{"compound": "VTiCN", "space_group": "P4/mmm", "method": "PET-OMat-S (machine-learned potential)", "unit cell volume [Å³]": 37.72, "number of formula units Z": 1}
{"compound": "tetragonal RuPd₂NiGe₂", "space_group": "P-4m2", "method": "r2SCAN", "unit cell volume [Å³]": 86.41, "number of atoms in the cell": 6}